Computed values

Ba2ScO3F (I4mm, no. 107), antisite Ba on the Sc sublattice by r2SCAN with HSE06 band edges (remark: further charges may be stable) => emission linewidth at 300 K for electron capture by the 0 charge state 0.51 eV
Ba4In2Te2Se5 (P4/mbm, no. 127), Mg on the In site by r2SCAN+rVV10 with HSE06 band edges (remark: further charges may be stable) => emission linewidth at 300 K for electron capture by the 0 charge state 0.37 eV